| crystal | space group | theory | SC gap [meV] | London magnetic penetration depth [nm] | coherence length [nm] | Sommerfeld constant γ including the electron-phonon factor (1 + λ) [mJ/(K² mol of formula units)] | density of states at the Fermi level for both spins [per eV per atom] | plasma energy ħω_p [eV] |
|---|---|---|---|---|---|---|---|---|
| intermetallic MoPt | Pmma | r²SCAN | 0.050 | 44 | 1500 | 4.4 | 0.67 | 5.2 |
| nickel polonide (NiPo) | P63/mmc | r²SCAN | 0.061 | 38 | 1600 | 4.4 | 0.65 | 6.3 |